Simulation summary

We ran r2SCAN+rVV10 on AlS (aluminum monosulfide) in C2/m and found that its calculated single-layer band gap is 2.18 eV and its calculated minimum direct band gap of the monolayer is 3.46 eV.

We ran r²SCAN on Gd2 Hg1 in I4/mmm and found that its max. atomic moment is 7.47 μB, its spontaneous magnetization is 2.19 T, its abs((N_↑ − N_↓)/(N_↑ + N_↓)) at EF is 13 % and its E(lowest non-FM order) − E(FM) is 42 meV per magnetic atom.

We ran r²SCAN on Ac5Rh2O12 in C2/m and found that its total magnetic moment per atom is 0.0 Bohr magnetons per atom.

We ran r2SCAN+rVV10 with HSE06 band edges on a W₂C(010) contact on c-BN(110) (remark: this method failed a lab check: a barrier's change between two metals on one substrate) and found that its electron injection barrier is 3.23 eV and its hole injection barrier is 2.56 eV.

When Au1 Cu2 La5 in I4/mcm is calculated with r²SCAN, the formation energy relative to the convex hull is 47 meV/atom, the E_coh per atom is 4.13 eV atom⁻¹, the mass density is 7.47 g/cm^3 and the energy of formation including the spin-orbit interaction is -0.284 eV atom⁻¹.

We ran r²SCAN on a (101̄0)-oriented C2 Ga1 Nb4 surface in P6₃/mmc and found that its surface formation energy is 2.4 J m-2.

We ran r²SCAN on Ca2 Cs1 F7 Na2 in I4/mmm and found that its formation energy relative to the convex hull is 42 meV/atom, its E_coh per atom is 4.66 eV atom⁻¹ and its mass density is 3.36 g/cm^3.

We ran r²SCAN on the (001) surface of HfTaC2 in I41/amd and found that its electron work function is 3.4 eV.

When Ba1 Pd1 Si2 Sn1 in I4mm is calculated with PBEsol, the resistivity–mean free path product in the basal plane is 13.31 10⁻¹⁶ Ω m², the product of resistivity and electron mean free path along the c direction is 24.77 10⁻¹⁶ Ω m², the Poisson's ratio νH in the Hill approximation is 0.282, the vL (polycrystal) is 4.596 km s⁻¹, the transverse wave speed cT in a polycrystalline solid is 2.533 km s⁻¹ and the elastic Debye temperature θD is 301.0 K.

We ran PET-OMAD-S (machine-learned potential) on Ba1 S4 Sc4 Se4 Sr1 in C222 (at 4 GPa) and found that its lowest zone-centre optic mode frequency (negative when imaginary) is -57.90 cm-1.

When SrSc2S3 in P-3m1 is calculated with r²SCAN, the perceptual lightness L* is 69, the CIELAB red-green coordinate a* is 15, the b* value is 61 and the chroma C* is 63.

When AgBiO₃ (silver bismuthate) in C2/m is calculated with SevenNet-0 (machine-learned potential), the heat of formation is -0.6 eV atom⁻¹.

When B1 Ba1 S4 Y1 in C2/m (on the lattice of BaBiBS4) is calculated with HSE06, the calculated direct band gap is 2.747 eV.

We ran r2SCAN+rVV10 on the GaPO₄(011̄2)/Hf(0001) interface (remark: this method failed its lab check) and found that its work of separation is 2.49 J m-2, its metal–substrate work of adhesion Wa (not exceeding 2σ_metal) is 2.49 J m-2 and its Young's contact angle is 81 °.

When Al on the Ti site (Al_Ti) in Ba2 F2 O9 Ti4 in C2/m (site 4i at 0.17 0 0.23) is calculated with r2SCAN with HSE06 band edges (remark: further charges may be stable), the no-phonon line energy for electron trapping by the defect in charge state 0 is 2.98 eV, the reorganization energy for electron capture by the q = 0 defect is 1.28 eV, the mean phonon energy ħω for electron capture at q = 0 is 57 meV, the Huang–Rhys factor (lower bound) for electron capture in the 0 charge state is 22.6 and the PL peak position for radiative electron capture by the 0 charge state is 1.70 eV.

When Ba9 La2 S12 in C2/m is calculated with r2SCAN+rVV10, the shear modulus μ is 25 GPa and the Young's modulus of elasticity is 63 GPa.